BaCaB₂O₅ [P2₁/c]
functional: r2SCAN
E above hull: 2 meV atom⁻¹
cohesive energy: 6.45 eV per atom
volumetric mass density: 3.74 g/cm3
measured: density 3.759 g/cm³ (single crystal, calculated from X-ray cell, X-ray diffraction)

MgHf₄S₈ [F4̄3m]
functional: r2SCAN+rVV10
spectral width of the transparent region above the lowest plasmon frequency: 0.00 eV
hyperbolic window width ΔE: 0.00 eV
chroma C*: 13
CIE 1976 lightness (L*): 50
CIELAB a*: -1
colour coordinate b*: -13

UCo₂Ge₂ [C2/m]
functional: r2SCAN
per-atom electron population of the occupied Ge(4s) states: 1.3
normalized first moment of the occupied Ge 4s projected density of states about E_F: -9.24 eV
per-atom electron population of the occupied Ge(4p) states: 2.8
normalized first moment of the occupied Ge 4p projected density of states about E_F: -3.55 eV

Sc₂PdAl₆ [P3̄m1]
functional: r2SCAN
unscreened free-carrier plasma energy ħω_p: 4.31 eV
lowest unscreened intraband plasma energy over electric-field directions: 4.24 eV
first (lowest) plasmon energy: 15.67 eV
−ε′/ε″ (633 nm): 0.16
solar absorptance α_s (opaque): 38 %
visible transmittance T_vis at a film thickness of 10 nm: 21 %

C12A7 [I4̄], valence-band holes
functional: HSE06+SOC
remark: The holes are so heavy that they may hop rather than move in bands, which the calculation assumes
thermoelectric power at 900 K and a carrier density of 1e+18 cm⁻³: 729 μV/K
thermoelectric power at 900 K and a carrier density of 1e+19 cm⁻³: 530 μV/K
thermoelectric power at 900 K and a carrier density of 1e+20 cm⁻³: 330 μV/K

V₅Mo₇ [C2/m]
functional: r2SCAN
volume-normalized absorption cross section of a small nanosphere in water (400–700 nm): 10 μm²/μm³
volume-normalized absorption cross section of a small nanosphere in water (700–1350 nm): 3.7 μm²/μm³

InSbSe₃ [Pnma]
functional: r2SCAN+rVV10
electron effective mass for density of states calculations: 0.79 m_e
effective density of states in the conduction band at 300 K: 1.8e+19 per cm³
gap to the next-higher conduction band: 0.28 eV
hole effective mass m_h*: 0.98 m_e
m*_DOS,h: 4.7 m_e
N_V (300 K): 2.5e+20 per cm³

Sc₂FeTl₄Sn₂ [I4/mmm]
functional: LDA
remark: doubtful
E_form: -0.09 eV per atom

KInUCl₆ [P3̄1c]
functional: r2SCAN+U
magnetic moment on the uranium atom: 1.89 μ_B

BaMg₂Au₂ [I4/mmm]
functional: r2SCAN
free-carrier plasma frequency: 4.7 eV
RMS Fermi speed: 0.72 ×10⁶ m/s
ω_log: 9.0 meV
α²F(ω)/ω-weighted RMS phonon energy: 14 meV
λ⟨(ħω)²⟩: 57 meV²
energy below which phonons contribute 50% of the EPC constant λ: 8.0 meV

Cs₂LiCrBr₆ [P3̄m1], parallel (FM) spin order
functional: PBEsol
unit-cell parameter a: 7.445 Å
c: 6.332 Å
volumetric mass density: 4.393 g/cm3
average nearest-neighbor distance ⟨d_NN⟩: 2.761 Å

CdLa₂VO₆ [R3̄]
functional: r2SCAN
E_form: -2.93 eV per atom

GaPoBr [P2₁/c], Po self-interstitial
functional: r2SCAN+rVV10 with HSE06 band edges
remark: further charges may be stable
PL FWHM (300 K, electron capture, initial charge +2): 0.36 eV

spinel sodium molybdate
functional: HSE06
calculated band gap E_g: 5.98 eV
measured: optical gap 4.57 eV (absorption edge from [F(R)hv]^2 plot, UV-Vis diffuse reflectance)

ordered In₀.₇₅Ga₀.₂₅P [Amm2], ε_biax = +2.25% in the (001) plane
functional: PBEsol
average volume per atom: 24.5 Å3/atom

La₂Ti₄O₁₁ [C2/c]
functional: r2SCAN
b-axis hole effective mass: 3.4 m_e
m_h at 7° to [001]: 4.0 m_e
m_h at 7° to the (100) plane normal: 9.5 m_e

Cs₅U₂S₄AtCl₈ [Immm]
functional: r2SCAN+rVV10
E above hull: 0.0 meV atom⁻¹
volumetric mass density: 4.31 g/cm3
energy of formation including the spin-orbit interaction: -1.971 eV per atom

Na₂UO₂(P₂O₇) [Pna2₁]
functional: HSE06
calculated band gap E_g: 4.31 eV

(123̄8)-oriented Zr₃Os₄Al surface [R3̄m]
functional: r2SCAN
work function φ: 3.79 eV

6H-SiC [P63mc], +1.6% biaxial strain in the (0001) plane
functional: r2SCAN
strain energy E_s: 9.832 meV atom⁻¹
average in-plane stress (tensile positive): 9.332 GPa

BaPbMnSe₃ [Cmcm]
functional: r2SCAN+rVV10
mean Ba Bader volume: 28.2 Å^3
mean Pb Bader volume: 24.7 Å^3
mean Mn Bader volume: 14.6 Å^3
mean Se Bader volume: 35.8 Å^3

a-Al₂O₃ on a 1L-MoTe₂ substrate
functional: r2SCAN with hybrid band edges
remark: a learned potential made the glass; this method failed its lab check
CBO (Al₂O₃ relative to MoTe₂): 1.482 eV
VBO (MoTe₂ relative to Al₂O₃): 4.395 eV

Cu₃Tl₂SeS [R3m]
functional: PBEsol
calculated band gap E_g: 0.00 eV

HgBeS₂ [Pna2₁], La-for-Hg substitution
functional: r2SCAN with HSE06 band edges
remark: further charges may be stable
ε(1+/1−) − E_v: 2.31 eV
E_c − ε(1+/1−): 0.26 eV

NaMgScBr₆ [P3̄1c]
functional: r2SCAN+rVV10 shifted to the HSE06 gap
direct absorption onset at α = 1 μm⁻¹: 4.56 eV
calculated absorption onset energy minus bandgap: 0.03 eV
direct absorption onset at α = 10 μm⁻¹: 4.67 eV
direct optical absorption coefficient α at λ = 589 nm: 0.00 per μm
theoretical maximum power conversion efficiency of a 0.5 μm thick solar cell from direct absorption: 0.0 %

(112̄0)-oriented Sc₂SiSe surface [R3̄m], 11.3 Å thin film
functional: PBEsol
near-Fermi-level density of states (DOS, window half-width ≈ 0.2 eV): 0.411 states/eV per atom

Sc₄Se₃SCl₄ [Fmm2], under biaxial strain of +2% in the (001) plane, other dimensions fixed
functional: SevenNet-l3i5+D3(BJ) (machine-learned potential)
minimum optical phonon frequency ω_min at the Γ point (imaginary modes negative): 71.35 cm-1

Y₂Ni₂Sn [Immm]
functional: r2SCAN+rVV10
shear modulus of elasticity: 35 GPa
Young's modulus E: 94 GPa

CsNa(SH)₂ [I4/m]
functional: HSE06
calculated direct band gap: 4.52 eV
calculated E_g (with SOC): 4.40 eV

tetragonal strontium chromite [P4/mmm]
functional: r2SCAN+U
volumetric mass density: 5.60 g/cm3

R3̄m Sb₂Te₂Se(0001) on top of Fm3̄m PrN(100)
functional: r2SCAN+rVV10
work of separation (WoS): 0.546 J/m^2
shortest nearest-neighbour distance across the interface: 3.02 Å
interfacial dipole energy: 1.01 eV

SrCu(SeO₄)₂ [P1̄]
functional: HSE06
size of the largest magnetic moment inside any copper atomic sphere: 0.80 μ_B